{"formula": "MgO(100)/Sr3SiO5(101) stack", "xc": "r2SCAN+rVV10", "work per unit area to separate the interface into two free surfaces [J/m2]": 0.96, "shortest distance across the interface [Å]": 2.00, "interface dipole potential step ΔV [eV]": 0.22}
{"formula": "Li3TaO4(001)/MoO3(100) stack", "xc": "r2SCAN+rVV10", "work per unit area to separate the interface into two free surfaces [J/m2]": 0.25, "shortest distance across the interface [Å]": 2.29, "interface dipole potential step ΔV [eV]": -0.24}
{"formula": "P63/mmc NbSe2(0001) on P-6m2 InSe(0001)", "xc": "r2SCAN+rVV10", "remark": "this method failed a lab check: work of separation", "work per unit area to separate the interface into two free surfaces [J/m2]": 0.274}
{"formula": "Cr(110) on SrHfO3(001) (orthorhombic perovskite structure)", "xc": "r2SCAN+rVV10", "remark": "this method failed a lab check: a work of adhesion's change between two substrates", "reversible work per unit area to separate the interface into two free surfaces [J/m2]": 2.01, "work of adhesion (capped at twice the metal surface energy) [J/m2]": 2.01, "wetting angle [deg]": 111}
{"formula": "Pa-3 CuS2(100) on P63/mmc Mg(0001)", "xc": "r2SCAN+rVV10", "work per unit area to separate the interface into two free surfaces [J/m2]": 1.71, "shortest distance across the interface [Å]": 2.32, "junction contact potential [eV]": 1.40}
{"formula": "Ti-terminated 211 MAX-structured Ti2AlN(0001) covered by Ta(110)", "xc": "r2SCAN+rVV10", "reversible work per unit area to separate the interface into two free surfaces [J/m2]": 5.11, "work of adhesion (capped at twice the metal surface energy) [J/m2]": 5.11, "wetting angle [deg]": 38, "interfacial distance [Å]": 2.44}
{"formula": "Hf5Ge3(0001)/hexagonal YSi2(11-20) stack", "xc": "r2SCAN+rVV10", "work per unit area to separate the interface into two free surfaces [J/m2]": 2.94, "shortest distance across the interface [Å]": 2.60, "junction contact potential [eV]": -0.53}
{"formula": "Ta2O5(100)/RbYS2(10-14) stack", "xc": "r2SCAN+rVV10", "work per unit area to separate the interface into two free surfaces [J/m2]": 0.67, "shortest distance across the interface [Å]": 2.37, "interface dipole potential step ΔV [eV]": 1.01}
{"formula": "hexagonal La(0001)/SrTiO3(100) stack", "xc": "r2SCAN+rVV10", "remark": "this method failed a lab check: work of separation", "work per unit area to separate the interface into two free surfaces [J/m2]": 1.22}
{"formula": "NaMgAs(001)/SrTiO3(100) stack", "xc": "r2SCAN+rVV10", "work per unit area to separate the interface into two free surfaces [J/m2]": 0.788, "shortest distance across the interface [Å]": 2.33, "interface dipole potential step ΔV [eV]": -0.802}
{"formula": "AuSn(0001)/GdNbO4(010) stack", "xc": "r2SCAN+rVV10", "remark": "this method failed a lab check: work of separation", "work per unit area to separate the interface into two free surfaces [J/m2]": 0.287}
{"formula": "F-43m AlAs(110) on Fm-3m HfO2(110)", "xc": "r2SCAN+rVV10", "work per unit area to separate the interface into two free surfaces [J/m2]": 1.33, "shortest distance across the interface [Å]": 1.73, "interface dipole potential step ΔV [eV]": 2.43}
{"formula": "LiGa(100)/Rb2S5(001) stack", "xc": "r2SCAN+rVV10", "remark": "this method failed a lab check: work of separation", "work per unit area to separate the interface into two free surfaces [J/m2]": 1.09}
{"formula": "SrGa4(112)/Ag(100) stack", "xc": "r2SCAN+rVV10", "work per unit area to separate the interface into two free surfaces [J/m2]": 1.58, "shortest distance across the interface [Å]": 2.59, "junction contact potential [eV]": -0.487}
{"formula": "Sn(110)/CrN(100) stack", "xc": "r2SCAN+rVV10", "remark": "this method failed a lab check: work of separation", "work per unit area to separate the interface into two free surfaces [J/m2]": 0.93}
{"formula": "LiCl(100)/Pb2ZrTiO6(110) [perovskite (100)] stack", "xc": "r2SCAN+rVV10", "work per unit area to separate the interface into two free surfaces [J/m2]": 0.603, "shortest distance across the interface [Å]": 1.93, "interface dipole potential step ΔV [eV]": -0.0333}
{"formula": "R-3m NaInS2(10-14) on R-3m KLuS2(10-11)", "xc": "r2SCAN+rVV10", "work per unit area to separate the interface into two free surfaces [J/m2]": 0.359, "shortest distance across the interface [Å]": 2.59, "interface dipole potential step ΔV [eV]": 0.717}
{"formula": "cubic CdSe(111)A/BaSe3(100) stack", "xc": "r2SCAN+rVV10", "work per unit area to separate the interface into two free surfaces [J/m2]": 0.79, "shortest distance across the interface [Å]": 2.47, "interface dipole potential step ΔV [eV]": 0.00}
{"formula": "NaCl(100)/MgSe(100) stack", "xc": "r2SCAN+rVV10", "work per unit area to separate the interface into two free surfaces [J/m2]": 0.651, "shortest distance across the interface [Å]": 2.79, "interface dipole potential step ΔV [eV]": -1.53}
{"formula": "Ru4Si3(001)/Ti2AlC(0001) stack", "xc": "r2SCAN+rVV10", "work per unit area to separate the interface into two free surfaces [J/m2]": 4.93, "shortest distance across the interface [Å]": 2.46, "junction contact potential [eV]": -0.23}
{"formula": "F-43m InP(111)A on P-3m1 Ag2BaS2(0001), fit 2", "xc": "r2SCAN+rVV10", "work per unit area to separate the interface into two free surfaces [J/m2]": 1.18, "shortest distance across the interface [Å]": 2.49, "interface dipole potential step ΔV [eV]": 0.150}
{"formula": "CrSb(0001)/Cu(110) stack", "xc": "r2SCAN+rVV10", "work per unit area to separate the interface into two free surfaces [J/m2]": 3.01, "shortest distance across the interface [Å]": 2.46, "junction contact potential [eV]": -0.996}
{"formula": "CaNb2O6(010)/cubic ZnS(110) stack", "xc": "r2SCAN+rVV10", "work per unit area to separate the interface into two free surfaces [J/m2]": 0.675, "shortest distance across the interface [Å]": 1.98, "interface dipole potential step ΔV [eV]": -0.162}
{"formula": "cubic C(100)/Cu2CdSnS4(001) stack", "xc": "r2SCAN+rVV10", "work per unit area to separate the interface into two free surfaces [J/m2]": 1.26, "shortest distance across the interface [Å]": 1.92}